Computed values

r2SCAN predicts that NaInGa<sub>2</sub>S<sub>4</sub> (I4/m) has a cell volume of 379.0 Å³ and a number of formula units Z of 2.